First-principles data

DFT-r2SCAN gives chalcopyrite-type Sb₂SnZn (+1.5% isotropic strain within the (110) plane) (remark: without LO-TO splitting) a top optical phonon of 192 cm⁻¹.
OFR2 gives NTaV in #129 an energy of formation of -1.02 eV per atom.
r2SCAN+rVV10 gives GaI₆In₃K₂ in #12 a nearest neighbours (Ga–I) of 3.28 Å, a nearest neighbours (In–I) of 3.42 Å and a nearest neighbours (K–I) of 3.44 Å.
DFT-r2SCAN predicts that Ag₃PdY₄ in #25 has a bulk modulus of 72 GPa.